First-principles data

Pd in Fm-3m by GFN1-xTB (tight binding) => unit cell volume (4 atoms) 63.33 Å³
Sb2S3 in R-3m by r2SCAN+D3(BJ) => unit cell volume (hexagonal axes, Z = 3) 362.5 Å³
TlAuS2 in I-42d by optB86b-vdW => unit cell volume (16 atoms) 409.8 Å³
LiY6Mg22 in R3m by r²SCAN => unit cell volume (hexagonal axes, 87 atoms) 2147 Å³
Li4CeTl3 in Im-3m by GGA-PBE => unit cell volume (16 atoms) 361.3 Å³
LaScSe3 in Pnma by GGA-PBE => unit cell volume 521.8 Å³, number of formula units Z 4
InGa3PNBi2 in Pmm2 by PET-OMAD-S (machine-learned potential) => unit cell volume 184.1 Å³, number of atoms in the cell 8
Ca2CdZnSe4 in Amm2 by SevenNet-0 (machine-learned potential) => unit cell volume 496.5 Å³, number of atoms in the cell 16
In8GaSi in P1 by HISS => unit cell volume (10 atoms) 247.0 Å³
MoTc6Ni in P-6m2 by GGA-PBEsol => unit cell volume (Z = 1) 110.0 Å³, volume per atom 13.75 Å³
WMoGeSi3 in Amm2 by r²SCAN => unit cell volume 165.5 Å³, number of formula units Z 2, volume per atom 13.79 Å³
CrFe7Be15Si in R3m by r²SCAN => unit cell volume (hexagonal axes) 642.2 Å³, number of atoms in the cell 72, volume per atom 8.920 Å³
BaCd18Zn17Se36 in Fmm2 by HSEsol => unit cell volume 7335 Å³, number of formula units Z 4, volume per atom 25.47 Å³
Nb3TeI4Cl3 in P3m1 by r2SCAN+rVV10 => unit cell volume 323.0 Å³, number of formula units Z 1
antiferroelectric PbZrO3 by BEEF-vdW => unit cell volume 592.4 Å³, number of atoms in the cell 40
Be2PoTe in I-42d by r2SCAN+rVV10 => unit cell volume 378.1 Å³, number of formula units Z 4
LuSeF in P-6m2 by rev-vdW-DF2 => unit cell volume (3 atoms) 51.99 Å³
In5P2As3 in I-4m2 by PBEsol+D3(BJ) => unit cell volume 532.6 Å³, number of formula units Z 2
TiSn5N8 in F-43m by GGA-PBEsol => unit cell volume (56 atoms) 717.1 Å³
Ga2Al2P3Sb in R3m by GGA-PBEsol => unit cell volume (hexagonal axes) 534.2 Å³, number of formula units Z 3, volume per atom 22.26 Å³
orthorhombic CsPbBr3 by GGA-PBE => unit cell volume (20 atoms) 806.3 Å³
La5Au6In7 in Amm2 by r²SCAN => unit cell volume 895.3 Å³, number of atoms in the cell 36
BaPbRu2O6 in P3m1 by GGA-PBEsol => unit cell volume (10 atoms) 143.9 Å³, volume per atom 14.39 Å³
BaMg2Cd3 in P4/mmm by r²SCAN => unit cell volume 153.8 Å³, number of atoms in the cell 6, volume per atom 25.64 Å³
Nb3Sb in Pm-3n by GGA-PBEsol => unit cell volume 143.4 Å³, number of formula units Z 2, volume per atom 17.93 Å³
ScGaB2N4 in C2 by PET-OMat-S (machine-learned potential) => unit cell volume 140.0 Å³, number of formula units Z 2
HfTiLi2 in P4mm by WC => unit cell volume 77.19 Å³, number of formula units Z 1, volume per atom 19.30 Å³
fcc Sb by GGA-PBEsol (remark: doubtful) => unit cell volume (4 atoms) 104.9 Å³, volume per atom 26.22 Å³
Re2S3Te in P3m1 by vdW-DF-C09 => unit cell volume 112.0 Å³, number of formula units Z 1
Hf2TiMoSi8 in P2 by AM05 => unit cell volume (Z = 1) 174.1 Å³
AuCuSn2 in Imm2 by GGA-PBEsol => unit cell volume 327.2 Å³, number of atoms in the cell 16
NaCuCoTeSe in P3m1 by PET-OMat-S (machine-learned potential) => unit cell volume (Z = 3) 324.7 Å³, volume per atom 21.65 Å³